r²SCAN+rVV10 run on Mn4Al5Si3 (P4mm, #99) (remark: the magnetic order is undecided) finished: magnetic moment per formula unit = 2.23 μB
r²SCAN+D4 run on zirconium pentatelluride (ZrTe5) (Cmcm, #63) finished: magnetic moment per formula unit = 0.00 μB
r2SCAN run on NiGa2 (Fm-3m) finished: net magnetic moment = 0.00 μB/formula unit
r²SCAN+U run on Li6FeCr(CO3)2(PO4)2 (Pm) finished: net magnetic moment = 0.00 μB per formula unit
r2SCAN run on InNbF6 (R-3, #148) finished: total magnetic moment per formula unit = 0.00 μB
r2SCAN run on LiN (Pmmm, #47) finished: total spin moment = 0.00 μB/formula unit
PBEsol run on lanthanum manganite (LaMnO3) (R-3, #148) (remark: not the ground state) finished: magnetic moment per formula unit = 1.00 μB
TM run on FeCo4In5 (P4/mmm, #123) (remark: doubtful; other calculations of this phase find no net moment) finished: magnetic moment = 4.29 μB/formula unit
r2SCAN run on K2Cu9S6 (P1, #1) finished: total spin moment per formula unit = 0.00 μB
LDA run on NaMoF6 (Fm-3m, #225) finished: total magnetic moment per formula unit = 0.98 μB
SCAN+rVV10 run on Mn2InAl (P4/mmm, #123) (remark: another spin order may be lower) finished: magnetic moment = 6.83 μB/formula unit
r²SCAN+U run on BaNiTeO6 (P312, #149) finished: net magnetic moment = 0.00 μB per formula unit
optB88-vdW run on NiFe (Pm-3m) finished: net magnetic moment = 3.41 μB per formula unit
HSE06 run on Gd3LuMgSi3O13 (P63, #173) (remark: the magnetic order is undecided) finished: magnetic moment = 7.00 μB per formula unit
B3LYP run on gillespite (BaFeSi4O10) (remark: in its own antiferromagnetic order) finished: total magnetic moment per formula unit = 0.00 μB
r2SCAN run on β-gadolinium dihydride finished: total spin moment per formula unit = 0.00 μB